Computed values

formula  symmetry  system  theory  remark  result
Sr2Ga2SiO7  P21  -  r2SCAN  -  specific heat capacity at constant volume cV (T = 298 K) 0.486 J/g·K
Pd2InBi  Pbcm  -  r2SCAN  -  mean Bader charge on palladium atoms -0.53 e; mean Bader charge on indium atoms 0.65 e; mean Bader charge on bismuth atoms 0.42 e
W0.5Rh0.5O2  P4_2/mnm  configurationally random alloy  HSE06  -  calculated E_gap 0.41 eV
Pd6AgZn  C2/m  -  r2SCAN  -  heat of formation -0.19 eV/atom
monoclinic ScOF  P2_1/c  at T = 300 K  r2SCAN  -  lattice contribution to the thermal conductivity parallel to a 6.5 W/(m K); lattice thermal conductivity along the b axis 8.2 W/(m K); LTC along the c-axis 9.2 W/(m K)
RuTi3  P4/mmm  Hf-on-Ti substitution (14-fold site), 1/24 substitution  PBEsol  -  average DOS within approximately ±0.4 eV of the Fermi level 1.148 states/eV per atom
AuPdYSi2  I-4m2  -  r2SCAN  -  modulus of elasticity in shear 57.9 GPa; elastic modulus 152 GPa; transverse contraction ratio 0.31; D_calc 8.47 g/cm³; modulus of hydrostatic compression 136 GPa; universal anisotropy index A^U 0.19
CaRu2BPb2  P4/mmm  -  HSEsol  -  calculated E_gap 0.00 eV
Ca2MgPt2  Immm  (001) surface, ending in Ca over MgPt2  r2SCAN  -  outward relaxation of surface Ca atoms relative to the slab center -0.16 Å
NaLi3Ga4Te8  P-4  -  HSE06  -  heat of formation -0.73 eV/atom
Hf16.67O66.67Si16.67 glass  -  Si-on-Hf antisite  HSE06  this method missed its lab check; a learned potential made the glass  SD of vertical charge transition level from E_VBM across defect sites (q: -2 → -1) 1.12 eV
ZnBa2AsP  Pmmn  -  r²SCAN+rVV10  -  elastic stiffness constant C11 90.4 GPa; elastic stiffness constant C12 22.7 GPa; elastic stiffness constant C13 19.8 GPa; elastic stiffness constant C22 70.9 GPa; elastic stiffness constant C23 28.2 GPa; elastic stiffness constant C33 93.0 GPa